[r2SCAN+rVV10] Pt₂TeSe₃ [C2/m]: bulk over shear modulus = 1.86, longitudinal sound speed = 2.72 km/s, transverse sound speed = 1.52 km/s, mean sound speed = 1.70 km/s, Debye temperature = 175 K, minimum lattice thermal conductivity = 0.38 W/(m K)
[r2SCAN] ZrHf₇C₄S₂O₂ [Pm]: density = 11.36 g/cm³, mean distance to the nearest neighbour = 2.314 Å, lattice constant a = 5.766 Å, lattice constant b = 3.320 Å, lattice constant c = 11.50 Å, β of the conventional cell = 99.72 °